Calculated properties

LaPd₅In₂ (Immm)
functional: DFT (r2SCAN)
bulk modulus B: 110 GPa